When TlAgBiBr6 [P-31c] is calculated with r2SCAN+rVV10, the plasma frequency is 1.44 eV, the rms Fermi velocity is 1.96 ×10⁵ m/s, the resistivity times mean free path is 51.1 ×10⁻¹⁶ Ω m², the lowest plasma frequency is 1.36 eV, the highest plasma frequency is 1.57 eV and the resistivity times mean free path along best axis is 44.6 ×10⁻¹⁶ Ω m².

When IrPdCuGa intermetallic [F-43m] (biaxially strained by +2% in the (001) plane) is calculated with r²SCAN, the volume is 13.6 Å³/atom.